DFT results

Task: estimate the r2SCAN result for Ga4Al3Ge14P7 [Pmm2].
Answer: E_form -0.29 eV/atom